Calculated properties

With HSE06 hybrid DFT, we obtain for trigonal BeCaNH (P3m1) a unit cell volume (4 atoms) of 40.79 Å³ and a volume per atom of 10.20 Å³.
With PET-MAD-S 1.6 (machine-learned potential), we obtain for hexagonal GaSc₃N₄ (P6̄m2) a cell volume V of 102.3 Å³ and a number of atoms in the cell of 8.
With r2SCAN meta-GGA, we obtain for orthorhombic GaAl₃Sb₂As₂ (Cmm2) a conventional cell volume (16 atoms) of 415.7 Å³.
Calculations on B3P2N (Imm2) with PBE+D3(BJ) yield a volume of the conventional unit cell of 114.8 Å³ and a number of formula units Z of 2.
Calculations on tetragonal NiBaSi (P4/nmm) with r2SCAN+rVV10 yield a cell volume of 159.1 Å³, a number of atoms in the cell of 6 and a volume per atom of 26.51 Å³.
With HSE06 hybrid DFT, we obtain for tetragonal PdCoP (P4/nmm) a conventional cell volume of 72.94 Å³ and a number of atoms in the cell of 6.
With DFT (PBEsol), we obtain for tetragonal MoW₃O₁₂ (P4) a volume of the unit cell of 216.3 Å³ and a number of formula units Z of 1.
Calculations on cubic GaIn (Pm3̄m) with r2SCAN meta-GGA yield a unit cell volume (2 atoms) of 44.96 Å³ and a volume per atom of 22.48 Å³.
With DFT (PBEsol), we obtain for tetragonal FeBaSi₃ (I4mm) a unit cell volume of 178.5 Å³ and a number of atoms in the cell of 10.
With DFT (PBEsol), we obtain for monoclinic Sn₄Pt₃ (C2/m) a cell volume of 287.2 Å³ and a number of atoms in the cell of 14.
With r2SCAN meta-GGA, we obtain for trigonal Mg₅BaAs₄ (P3̄m1) a volume of the unit cell of 240.1 Å³ and a number of atoms in the cell of 10.
Calculations on orthorhombic VFeCuO₅ (Pnnm) with r2SCAN meta-GGA yield a cell volume V of 431.0 Å³ and a number of formula units Z of 4.